At the r2SCAN+U level, WYCa2O6 (space group C2/m) shows an energy above the ground-state hull of 83 meV atom⁻¹ and a volumetric mass density of 5.64 g/cc.

At the r²SCAN level, Cu2TlO2 (space group Imma) shows an rms displacement of O along the a axis at 298 K of 0.138 Å, an RMS atomic displacement (O, b axis, 298 K) of 0.109 Å and an rms displacement of O along c at 298 K of 0.119 Å.

At the r²SCAN level, phenacite-type lithium tungstate (T/K = 300) shows a cutoff frequency for 50% of the phonon heat transport of 35 cm⁻¹ and a cutoff frequency for 90% of the phonon heat transport of 86 cm⁻¹.

According to r²SCAN, Zn2Ir4FeHf (space group P4/mmm) has a ρλ figure of merit along the worst transport axis of 25.6 ×10⁻¹⁶ Ω m² and a degree of transport spin polarisation of 53 %.

At the r²SCAN level, Bi2MgSrBa (space group Cmc21) shows a powder SHG coefficient of 14.1 pm/V, a maximum SHG coefficient d for parallel pump and harmonic polarizations of 21.8 pm/V and a Miller's ratio of 0.018 pm/V.

According to GGA-PBEsol, Ti3Ni4Ge2Si2 (space group Immm) (+1% biaxial strain in the (001) plane) has a DOS near EF (about ±0.4 eV) of 0.560 states/eV per atom, an elastic strain energy of 2.433 meV atom⁻¹ and a mean in-plane stress σ∥ (positive = tensile) of 3.580 GPa.

At the PET-MAD-S 1.6 (machine-learned potential) level, Ag3AuTeSe (space group R3) (-0.8% biaxial strain in the (0001) plane) shows a mean atomic volume of 23.9 Å³ per atom.

At the HSE06 level, the point defect C_As in Sr4As2O (space group I4/mmm) shows a donor level (+1/0) above Ev of 0.53 eV, a donor level (+1/0) below Ec of 1.30 eV, an acceptor level (0/-1) above Ev of 1.12 eV and an acceptor level (0/-1) below Ec of 0.71 eV.

At the r2SCAN+rVV10 level, KP (potassium monophosphide) (space group P212121) shows a G-modulus of 11.7 GPa, a Young's modulus E of 30.0 GPa, a transverse contraction ratio of 0.28, a volumetric mass density of 2.14 g/cc, a hydrostatic bulk modulus of 22.8 GPa and an elastic anisotropy (universal index) of 0.98.

According to r2SCAN+rVV10, Cmcm CaAg(001) on P-4m2 InGaSb2(100) [zincblende (110)] (remark: this method failed a lab check: work of separation) has a W_sep of 1.39 J m⁻².

At the r²SCAN level, a Mg3NF3(100) slab (space group Pm-3m) (MgF2-terminated, with Mg2NF beneath and, on the other side, Mg2NF-terminated, with MgF2 beneath) shows a γ_avg of 0.90 J m⁻², an occupied surface-state level above the bulk VBM of 0.35 eV, an unoccupied surface-state depth (Ec − Ess) of 0.82 eV and a mean tensile surface stress τ (in-plane average) of 2.4 N/m.

According to r²SCAN, Bi2AuPd2 (space group P4/mbm) has an interband contribution to ε2 at 0.5 eV of 63, an interband contribution to ε2 at 0.75 eV of 60, an interband contribution to ε2 at 1 eV of 48, an interband contribution to ε2 at 1.25 eV of 48, an interband contribution to ε2 at 1.5 eV of 32 and an interband contribution to ε2 at 2 eV of 24.

According to r2SCAN+rVV10, a Ca4Sb2O(001)/zirconium silicate (110) junction has a W_sep of 0.54 J m⁻², a shortest distance across the interface of 2.38 Å and a potential step due to the interface dipole of 0.08 eV.

According to vdW-DF3-opt2, a Ba6NO3F2(010) slab (space group C2/m) (thickness t = 11.7 Å) (remark: doubtful: it includes the strain energy of another functional's geometry) has a surface formation energy of 0.49 J m⁻².

At the r2SCAN+U level, CaNi2Fe(PO4)3 (space group Imma) shows a ratio of bulk to shear moduli (K/G) of 1.86, a vl of 7.42 km s⁻¹, a transverse sound velocity of 4.16 km s⁻¹, an average sound velocity of 4.63 km s⁻¹, a Debye temp. of 610 K and a κ_min of 1.7 W/(m·K).

According to r²SCAN, Hf4GaS8 (space group F-43m) has a CIE 1976 lightness of 45, a CIE a* of 1, a b* of -21 and a C* of 21.

According to r2SCAN+U+rVV10, Mn2AgCsCl6 (space group C2/c) has a first-neighbor distance r(Mn–Cl) of 2.43 Å, a first-neighbor distance r(Ag–Cl) of 2.62 Å and a first-neighbor distance r(Cs–Cl) of 3.43 Å.

According to r2SCAN+rVV10 shifted to the HSE06 gap, Ta2OCl8 (space group C2/m) has a direct-transition absorption onset at α = 1 × 10⁴ cm⁻¹ of 4.20 eV, a computed excess of the optical onset over the energy gap of 0.11 eV, a direct-transition absorption onset at α = 10 × 10⁴ cm⁻¹ of 4.39 eV, a direct absorption coefficient at 589 nm of 0.00 per μm and an ideal PCE at 0.5 μm absorber thickness (direct transitions only) of 0.0 %.

According to r²SCAN, BiPd7 (space group Fm-3m) has a stiffness coefficient c11 of 179 GPa, a stiffness coefficient c12 of 156 GPa and a stiffness coefficient c44 of 56.6 GPa.

At the r²SCAN level, Tb2Sn2O7 (terbium stannate) (space group Fd-3m) shows a stiffness coefficient c11 of 335 GPa, a stiffness coefficient c12 of 116 GPa and a stiffness coefficient c44 of 98.8 GPa.

At the MACE-MPA-0 (machine-learned potential) level, CrMg3O6 (space group R3) shows a Hill-averaged shear modulus GH of 46.73 GPa, a Young's modulus (Voigt–Reuss–Hill average) of 124.3 GPa, an elastic modulus C11 of 201.0 GPa, an elastic modulus C12 of 100.0 GPa, an elastic modulus C13 of 73.68 GPa and an elastic modulus C33 of 201.9 GPa.

According to r²SCAN, Rh2Mg (space group Cm) has a g(EF) of 0.81 per eV per atom.

At the r²SCAN level, GdPdSi (space group Pmmn) shows a formation energy of -0.99 eV/atom.

According to r²SCAN, IrSb2 (space group Fm-3m) has a mean atomic volume of 22.4 Å³ per atom.

At the r2SCAN+rVV10 level, a NdHg(100)/barium indate (100) junction (remark: this method failed a lab check: work of separation) shows a W_sep of 3.10 J m⁻².

At the MACE-MPA-0 (machine-learned potential) level, Cu7Pt3 (space group Amm2) (remark: without LO-TO splitting) shows a top zone-centre optical mode of 223 cm⁻¹.

At the G0W0 from r2SCAN level, RaBaO4 (space group P4/nmm) shows a quasi-particle gap from single-shot GW of 4.85 eV.

According to GGA-PBEsol, TaYN2O (space group Pnma) (remark: without LO-TO splitting) has a top zone-centre optical mode of 878 cm⁻¹.

At the r²SCAN level, 119Sn Mössbauer spectroscopy of SnNi2Tb6 (space group Immm) shows an average Mössbauer isomer shift (IS) referenced to CaSnO3 or SnO2 of 1.81 mm/s.

At the HSE06 level, Sm2LaLi3Se6 (space group C2/m) (remark: 4f levels left out) shows a computed VBM–CBM gap of 2.29 eV.

At the r²SCAN level, NaTmS2O8 (space group P21/m) shows a first-neighbor distance r(S–O) of 1.45 Å, a first-neighbor distance r(Tm–O) of 2.22 Å and a first-neighbor distance r(Na–O) of 2.26 Å.

At the r²SCAN level, NiMn3Hf2 (space group R-3m) shows a max. atomic moment of 3.13 μB, a μ0M of 0.97 T, an absolute spin polarisation at the Fermi level of 8 % and an energy of the lowest non-ferromagnetic order relative to the ferromagnetic state of 14 meV per magnetic atom.